Simulation summary

Within Boltzmann equation in r2SCAN+rVV10, WSeS (Cm) is found to have a Wigner coherence term as a fraction of the total lattice thermal conductivity at room temperature (r2SCAN, Boltzmann transport) of 0.04 %, a r2SCAN+rVV10 anisotropy ratio (max/min) of the lattice thermal conductivity at room temperature of 37.4, a lattice contribution to the thermal conductivity along the least conducting axis at room temperature, calculated by solving the BTE with the r²SCAN functional of 2.17 W/m·K, a mode-averaged phonon linewidth normalized by frequency at room temperature in r2SCAN with van der Waals corrections of 0.2 % and an average lattice thermal conductivity at room temperature from the Boltzmann transport equation with r2SCAN of 49.49 W/m·K.
CsKIn₂Sb₈ (Pmn2₁) was studied in Boltzmann equation in r2SCAN+rVV10, where its Wigner coherence term as a fraction of the total lattice thermal conductivity at room temperature (r2SCAN, Boltzmann transport) equals 7.00 %, its lattice thermal conductivity anisotropy ratio κ_max/κ_min at room temperature (BTE, r2SCAN) equals 4.52, its lattice contribution to the thermal conductivity along the least conducting axis at room temperature, calculated by solving the BTE with the r²SCAN functional equals 0.52 W/m·K, its average relative linewidth ⟨Γ/ω⟩ at room temperature from the r2SCAN phonon Boltzmann equation equals 1.60 % and its average lattice thermal conductivity at room temperature from the Boltzmann transport equation with r2SCAN equals 1.15 W/m·K.
IrTe₆I₃ (R3̄c) was studied in Boltzmann equation in r2SCAN+rVV10 (remark: relaxed again to a volume 9% larger than its try's), where its Wigner coherence term as a fraction of the total lattice thermal conductivity at room temperature (r2SCAN, Boltzmann transport) equals 10.00 %, its lattice thermal conductivity anisotropy ratio κ_max/κ_min at room temperature (BTE, r2SCAN) equals 4.10, its lattice contribution to the thermal conductivity along the least conducting axis at room temperature, calculated by solving the BTE with the r²SCAN functional equals 0.48 W/m·K, its average relative linewidth ⟨Γ/ω⟩ at room temperature from the r2SCAN phonon Boltzmann equation equals 1.60 % and its average lattice thermal conductivity at room temperature from the Boltzmann transport equation with r2SCAN equals 0.97 W/m·K.
Within Boltzmann equation in r2SCAN+rVV10, MgAl₂S₄ (P3̄m1) is found to have a Wigner coherence term as a fraction of the total lattice thermal conductivity at room temperature (r2SCAN, Boltzmann transport) of 0.60 %, a r2SCAN+rVV10 anisotropy ratio (max/min) of the lattice thermal conductivity at room temperature of 8.63, a lattice contribution to the thermal conductivity along the least conducting axis at room temperature, calculated by solving the BTE with the r²SCAN functional of 3.08 W/m·K, a mode-averaged phonon linewidth normalized by frequency at room temperature in r2SCAN with van der Waals corrections of 1.0 % and an average lattice thermal conductivity at room temperature from the Boltzmann transport equation with r2SCAN of 18.77 W/m·K.